Simulation summary

r2SCAN+rVV10 shifted to the HSE06 gap predicts that Cs2SnI2Br4 (I4/mmm) has a n(0) of 1.99, an optical permittivity ε_opt of 3.95, a refractive index at 589 nm of 2.21, a zero-frequency electronic birefringence Δn(0) of 0.091, a refractive-index anisotropy at 589 nm of 0.268 and a direct absorption edge (α = 1 μm⁻¹) of 2.04 eV. r2SCAN shifted to the HSE06 gap gives Rb3RuOF5 (I4mm, No. 107) a n(0) of 1.55, an optical permittivity ε_opt of 2.41, a refractive index at 589 nm of 1.57, a zero-frequency electronic birefringence Δn(0) of 0.133, a refractive-index anisotropy at 589 nm of 0.150 and an Abbe number of 44. r2SCAN shifted to the HSE06 gap gives K2Cu3RhF12 (C2) a n(0) of 2.03, an optical permittivity ε_opt of 4.12, a zero-frequency electronic birefringence Δn(0) of 0.635, a refractive-index anisotropy at 589 nm of 0.278, a direct absorption edge (α = 1 μm⁻¹) of 1.63 eV and a calculated absorption onset energy minus bandgap of 0.01 eV. r2SCAN+rVV10 shifted to the HSE06 gap gives Tl3NdSb2Se6 (C2/m, No. 12) a n(0) of 3.73, an optical permittivity ε_opt of 13.9, a refractive index at 589 nm of 5.07, a zero-frequency electronic birefringence Δn(0) of 0.060, a refractive-index anisotropy at 589 nm of 0.243 and a direct absorption edge (α = 1 μm⁻¹) of 1.52 eV.